Compound	Space group	Theory	Result
BaIn3Al	I4mm, tetragonal	PBEsol	volume of the conventional unit cell 274.0 Å³; number of atoms in the cell 10
AlGa2As3	Imm2, orthorhombic	PBE	unit cell volume 283.7 Å³; number of atoms in the cell 12; volume per atom 23.64 Å³